First-principles data

crystal  symmetry  functional  total magnetic moment [μB/formula unit]
CePd4In3  P4/mmm  DFT (PBE)  0.81